Within DFT (r2SCAN), Cu8TeS5 (space group F-43m) is found to have an elastic constant C11 of 142 GPa, an elastic constant C12 of 62.3 GPa and an elastic constant C44 of 21.2 GPa.
Ir1 Nb1 Si1 (space group #62) was studied in DFT (r2SCAN), where its elastic constant C11 equals 408 GPa, its elastic constant C12 equals 196 GPa, its elastic constant C13 equals 162 GPa, its elastic constant C22 equals 382 GPa, its elastic constant C23 equals 192 GPa and its elastic constant C33 equals 478 GPa.